Nb2Ta2AsP7 in P1, triclinic
functional: PBEsol
conventional cell volume: 190.3 Å³
number of atoms in the cell: 12

CdSnBi2 in I-42d
functional: PBEsol
unit cell volume: 599.8 Å³
number of formula units Z: 4